Calculated properties

| Formula | Space group | Case | Theory | Remark | Result | expt. |
|---|---|---|---|---|---|---|
| Y₆CN₂S₂ | C2/m | - | r2SCAN | - | reflectance (450 nm) 22 %; reflectance (550 nm) 30 %; reflectance (633 nm) 33 %; reflectance (650 nm) 32 % | - |
| Rb2VI2Cl4 | I4/mmm | - | r2SCAN+U+rVV10 | - | effective density of valence states at 300 K 6.6e+19 per cm³; distance to the next valence band of its spin 0.00 eV; distance to the valence top of the other spin 0.01 eV | - |
| BaCu₄TiO(PO₄)₄ | P42₁2 | - | r2SCAN+U | - | net magnetic moment 0.00 μB/atom | - |
| Ba₄PdSb₂ | I4̄2d | - | r2SCAN+rVV10 | - | shear modulus 16 GPa; Young's modulus 40 GPa | - |
| C₁₈H₂₀N₆O₁₀ | C2 | - | r2SCAN+rVV10 | - | energy above hull 353 meV/atom; cohesive energy 4.78 eV/atom; density 1.62 g/cm³ | - |
| Mn₂C | Pnnm | +1.6% uniaxial strain along [010], other dimensions held | PBEsol | - | net magnetic moment 1.07 μB/atom | - |
| VCrRh₆ | P6̄m2 | - | r2SCAN | - | bulk modulus 257 GPa | - |
| TlCuHfS3 | Cmcm | - | r2SCAN | - | mean longitudinal polar phonon 26 meV | - |
| lanthanum oxynitrate | Pcca | - | r2SCAN + SOC | - | valence spin splitting 0.00 meV; valence spin splitting coefficient α 0.00 eV Å; conduction spin splitting 0.00 meV; conduction spin splitting coefficient α 0.00 eV Å | - |
| rhombohedral bismuth ferrite (112̄0) covered by orthorhombic calcium zirconate (100) | - | - | r2SCAN+rVV10 with HSE06 band edges | - | valence offset (film less substrate) -1.08 eV; conduction offset (film less substrate) 1.18 eV | - |
| In2AlPAs2 | Pm | - | PET-OMAD-S (machine-learned potential) | - | formation energy -0.27 eV/atom | - |
| WC-type tantalum nitride | - | hole carriers | r2SCAN + SOC | The undoped crystal's own electrons and holes change the coefficient by 10 μV/K or more up to 10¹⁹ per cm³ at 300 K, up to 10²⁰ at 600 K and up to 10²⁰ at 900 K, and the second set's often at heavier doping and lower temperature too. Those values hang on the overlap, and on giving electrons and holes the same relaxation time. r2SCAN can close a real gap. HSE06 gives these bands no gap | highest power factor over relaxation time (300 K) 3.6 ×10¹⁰ W/(m K² s); highest power factor over relaxation time (600 K) 15 ×10¹⁰ W/(m K² s); highest power factor over relaxation time (900 K) 36 ×10¹⁰ W/(m K² s) | - |
| Cu2O | Pn-3m | Cl on O's site next to Na on Cu's site | HSE06 | Cl_O–Na_Cu(-1) has rearranged away from the named sites | net spin moment (charge -1) 0 μB | - |
| Pd₆GeSi₂ | P6̄2m | - | r2SCAN | - | field gradient Vzz (Ge) 0.57 ×10²¹ V/m²; field gradient's asymmetry (Ge) 0.00; quadrupole coupling size (Ge) 2.71 MHz; highest NQR line (Ge) 0.452 MHz; field gradient Vzz (Si) 3.35 ×10²¹ V/m²; field gradient's asymmetry (Si) 0.00 | - |
| SrIn₂I₄ (100) surface | C2/m | 18.2 Å film | r2SCAN+SOC | - | surface energy 0.05 J/m2 | - |
| KAlTe2 | I-42d | - | PBEsol | - | volume 35.1 Å³/atom | - |
| Sr₂MgAu₄Si₃ | P4̄m2 | - | r2SCAN | - | volume 20.6 Å³/atom | - |
| C21H16ClNO | P-1 | - | r2SCAN+rVV10 | - | distance to the next valence band 0.00 eV | - |
| manganese(II) fluoride | Pbcn | - | r2SCAN+U | - | elastic constant (C11) 108 GPa; elastic constant (C12) 75.3 GPa; elastic constant (C13) 75.9 GPa; elastic constant (C22) 101 GPa; elastic constant (C23) 51.7 GPa; elastic constant (C33) 120 GPa | - |
| PbCoF₄ | I4₁/a | - | HSE06 | - | theoretical least direct gap 5.23 eV; theoretical band gap with spin-orbit coupling 4.82 eV | - |
| Ba₁₂Ag₆Ga | Im3̄ | - | r2SCAN | - | field gradient Vzz (Ga) 0.00 ×10²¹ V/m² | - |
| Ba2Mg5Zn5 | Pmmm | - | r2SCAN | - | unscreened plasma energy of free electrons 4.49 eV; least unscreened plasma energy over polarisations 3.68 eV; lowest plasmon 10.09 eV; plasmonic quality −ε1/ε2 at 633 nm 0.70; sunlight absorbed by an opaque piece 29 %; daylight through a 10 nm film 27 % | - |
| y-yttrium disilicate | - | - | r2SCAN | - | energy above hull 33 meV/atom; cohesive energy 6.88 eV/atom; density 4.00 g/cm³ | Y2Si2O7 (phase not stated): density 4.06 g/cm³ |
| VFeAl₁₂ | Amm2 | - | r2SCAN | - | states at the Fermi level 0.31 per eV per atom | - |